Simulation summary

Cs3Er2NpS6 [C2/m, monoclinic]
functional: r²SCAN+rVV10
M_tot (excl. 4f): 0.00 μB per formula unit

Sr2NdCu2GaO7 [Ima2, orthorhombic]
functional: DFT-r2SCAN
M_tot (excl. 4f): 0.00 μB per formula unit

DyFe2PaO8 [I-4m2, tetragonal]
functional: r²SCAN+U
M_tot (excl. 4f): 0.00 μB per formula unit

Cs2Dy2US6 [C2/m, monoclinic]
functional: r²SCAN+rVV10
M_tot (excl. 4f): 0.00 μB per formula unit

Nd6RuBr10 [P-1]
functional: r²SCAN+rVV10
M_tot (excl. 4f): 0.00 μB per formula unit

Tm5Co4Si14 [P21/c, monoclinic]
functional: DFT-r2SCAN
M_tot (excl. 4f): 1.31 μB per formula unit
magnetization excluding 4f moments: 0.042 T
spin polarization P at EF (%, excl. 4f moments): 21

Sr2Pb2HoCu3O8 [P4/mmm, tetragonal]
functional: r²SCAN+U
M_tot (excl. 4f): 0.00 μB per formula unit

ErNi4Au [F-43m, cubic]
functional: DFT-r2SCAN
M_tot (excl. 4f): 1.34 μB per formula unit
magnetization excluding 4f moments: 0.19 T
spin polarization P at EF (%, excl. 4f moments): -69